Simulation summary

[r²SCAN] MgHf5N6 in C2/m: elastic constant C11 = 496 GPa, elastic constant C12 = 132 GPa, elastic constant C13 = 152 GPa, elastic constant C22 = 499 GPa, elastic constant C23 = 156 GPa, elastic constant C33 = 469 GPa
[r²SCAN] Ga4Sc5Zn in P4/mmm, No. 123: elastic constant C11 = 106 GPa, elastic constant C12 = 70.4 GPa, elastic constant C13 = 74.9 GPa, elastic constant C33 = 105 GPa, elastic constant C44 = 78.8 GPa, elastic constant C66 = 78.2 GPa